formula, space group, system, functional, result
copper tin germanide Cu4SnGe, Cmcm, -, DFT-r2SCAN, mean Bader charge (Cu) -0.03 e; mean Bader charge (Sn) 0.24 e; mean Bader charge (Ge) -0.11 e
SrH2Cl4, Fddd, -, "diffusion Monte Carlo on cohesion (with LDA's fixed nodes, against r2SCAN+rVV10)", correction by diffusion Monte Carlo to the cohesive energy -0.13 eV per atom
barium bismuth oxide Ba5Bi3O, Fmmm, "neutral vacant Bi site (Va(Bi)) (site 2 of 3), 36-atom supercell, referenced to the pure elements", DFT-PBEsol, defect formation energy 1.82 eV
Sr2ZnBr6, P21/c, -, DFT-HSE06, computed least direct gap 4.88 eV; computed band gap with spin-orbit coupling 4.84 eV